Computed values

With r2SCAN+rVV10, we obtain for the CuAlO2(10-10) [P63/mmc]/ZnSe(100) [F-43m] interface a work of separation per unit area of 0.53 J/m², a minimum interfacial distance of 2.10 Å and an interfacial dipole shift of -0.94 eV.
With r2SCAN+rVV10, we obtain for amorphous Ge25In13Se62 (remark: a learned potential made the glass; its conductivities tend to be high) a κ_min (Cahill-Pohl, 300 K) of 0.32 W m⁻¹ K⁻¹, a κ_min (Cahill-Pohl, high-T limit) of 0.32 W m⁻¹ K⁻¹, a vL of 2.58 km s⁻¹ and a vT of 1.42 km s⁻¹.
Calculations on monoclinic ordered Ge0.125Si0.875 [Cm] (-2.4% biaxial strain in the (001) plane, other dimensions held) with GFN1-xTB (tight binding) yield a frequency of the lowest Γ-point optical mode (negative values denote imaginary frequencies) of 70.72 cm^-1.
Calculations on a Hf0.8B0.2O1.9/GaN gate stack with r²SCAN (remark: a learned potential made the glass) yield an insulator mass density ρ of 7.80 g cm⁻³ and an optical dielectric constant of the insulator of 3.77.
With r²SCAN, we obtain for cubic Co4Ga4Y3 [I-43m] a G-modulus of 38.2 GPa, a Young's modulus of 101 GPa, a transverse contraction ratio of 0.32, a density ρ of 6.74 g cm⁻³, a bulk modulus under hydrostatic loading of 91.3 GPa and an A^U of 0.03.
With r2SCAN+rVV10, we obtain for LiSb4Se7 [P-3m1] a degree of current spin polarization (negative when minority-spin dominated) of 0.00 %, an rms group velocity of electrons at the Fermi energy of 3.03 10⁵ m/s, a smallest unscreened plasma frequency for any polarisation direction of 0.96 eV, a resistivity scaling figure of merit ρ0 × λ of 56.8 10⁻¹⁶ Ω m², a ρ × λ (best axis) of 42.3 10⁻¹⁶ Ω m² and a resistivity scaling figure of merit ρ0 × λ (worst axis) of 180.8 10⁻¹⁶ Ω m².
With HSE06, we obtain for rhombohedral K7S6U [R3] a theoretical bandgap energy of 2.6 eV.
Calculations on tetragonal Au4Pt [I4/m] (+0.75% biaxial strain in the (100) plane) with PET-OMAD-S (machine-learned potential) yield a frequency of the lowest Γ-point optical mode (negative values denote imaginary frequencies) of 82.41 cm^-1.